Calculated properties

[HSE06 hybrid DFT] InGaZnO4 (P2/m), Al on Zn's site next to Si on Ga's site, an ordered alloy (remark: shallow levels aren't counted): only stable charge = 2 e
[r2SCAN+rVV10] BeI4Rb2 (P21/m, monoclinic): magnetic moment = 0.00 μB per atom